Calculated properties

Calculations on ordered Ga0.5Al0.5N (P3m1) (P3m1 order with 17% unlike pairs) with GGA-PBE yield an energy relative to the P3m1 order with 33% unlike pairs of -0.880 meV/atom.